DFT results

CaThNi4 (F-43m) by r2SCAN → mass per unit volume 9.09 g/cm3, E_hull (compound itself excluded from the hull) 47 meV atom⁻¹, E_coh 4.70 eV per atom, DOS at the Fermi level 0.29 per eV per atom
Al2NP (#166) by PBE → atomic volume 12.1 Å³/atom